Simulation summary

Compound; Space group; Theory; Remark; Result
monoclinic AgAu4Zn; #12; r2SCAN; -; "shear modulus G 17.3 GPa; Young's modulus of elasticity 49.8 GPa; Poisson's ratio 0.44; calculated density 15.7 g/cm³; bulk modulus −V(∂P/∂V) 138 GPa; universal anisotropy 2.1"
tetragonal Bi2O2Se; #139; B1WC; -; computed direct band gap 2.384 eV
rhombohedral MgSnO3; #161; r2SCAN; -; "calculated density 5.70 g/cm³; energy relative to competing phases 6 meV/atom; cohesive energy 5.01 eV/atom"
FeAsSe; P21/c; r²SCAN with spin–orbit coupling; The undoped crystal's own electrons and holes change the coefficient by 10 μV/K or more up to 10¹⁹ per cm³ at 600 K and up to 10²⁰ at 900 K, and the second set's often at heavier doping and lower temperature too. Those values, of which some even have their sign reversed, hang on the gap, and on giving electrons and holes the same relaxation time. r2SCAN usually makes a gap too narrow; "undoped σ/τ along the least conducting axis at 300 K 5.1e-05 ×10¹⁸ per Ω m s; undoped σ/τ along the least conducting axis at 600 K 0.035 ×10¹⁸ per Ω m s; undoped σ/τ along the least conducting axis at 900 K 0.40 ×10¹⁸ per Ω m s"